Simulation summary

| Formula | Space group | Theory | Theoretical energy band gap [eV] |
|---|---|---|---|
| FeV₃O₈ | P1̄ | HSE06 | 2.29 |